DFT results

Task: estimate the r2SCAN + SOC result for conduction electrons in triclinic PbC4NH5S2 (P-1, no. 2).
Answer: Seebeck coefficient at 300 K (doping 1e+18 per cm³) -638 μV/K, Seebeck coefficient at 300 K (doping 1e+19 per cm³) -440 μV/K, Seebeck coefficient at 300 K (doping 1e+20 per cm³) -249 μV/K and Seebeck coefficient at 300 K (doping 1e+21 per cm³) -90 μV/K

Q: What does HSE06 + SOC give for holes in orthorhombic MgB2C2 (Cmce, no. 64)?
A: The Seebeck coefficient at 300 K (doping 1e+18 per cm³) is 630 μV/K, the Seebeck coefficient at 300 K (doping 1e+19 per cm³) is 433 μV/K, the Seebeck coefficient at 300 K (doping 1e+20 per cm³) is 243 μV/K and the Seebeck coefficient at 300 K (doping 1e+21 per cm³) is 79 μV/K.